{"formula": "orthorhombic GaHo2Te", "sg": "Cmcm", "xc": "r2SCAN+rVV10", "shear modulus [GPa]": 46, "Young's modulus [GPa]": 114}